{"formula": "FeCaOTe", "sg": "P2_1/m", "xc": "DFT (r2SCAN)", "unit-cell volume [Å³]": 163.4, "number of formula units Z": 2}
{"formula": "Be2Cu", "sg": "P-3m1", "xc": "DFT (r2SCAN)", "unit-cell volume [Å³]": 27.33, "number of formula units Z": 1}
{"formula": "SiSe2", "sg": "I-42d", "xc": "hybrid DFT (HSE06)", "unit-cell volume (12 atoms) [Å³]": 319.2, "volume per atom [Å³]": 26.60}
{"formula": "ZnPt2Ge2", "sg": "P-3m1", "xc": "TM", "remark": "doubtful: the cell isn't fully relaxed", "unit-cell volume [Å³]": 82.37, "number of atoms in the cell": 5}
{"formula": "Mo2BGe", "sg": "P6_3/mmc", "xc": "SG4", "unit-cell volume (Z = 2) [Å³]": 106.3, "volume per atom [Å³]": 13.28}
{"formula": "Al5N4Sb", "sg": "I-4m2", "xc": "PET-OMat-S (machine-learned potential)", "unit-cell volume [Å³]": 273.9, "number of formula units Z": 2}
{"formula": "AlLaSrO4", "sg": "I4mm", "xc": "DFT (r2SCAN)", "unit-cell volume [Å³]": 177.2, "number of atoms in the cell": 14}
{"formula": "ZnCd2MgSSe3", "sg": "Pm", "xc": "optB88-vdW", "unit-cell volume [Å³]": 210.0, "number of atoms in the cell": 8}